DFT results

At the DFT-PBEsol level, Tl5Ga3 (C2/m) shows a unit cell volume of 394.0 Å³ and a number of atoms in the cell of 16.